Calculated properties

formula, space group, method, result
Li2MoOsAl4, "P4/mmm, tetragonal", r²SCAN, magnetic moment per formula unit 0.00 μB
Fe5CoRh2, "I4/mmm, tetragonal", LDA, net magnetic moment 17.16 μB per formula unit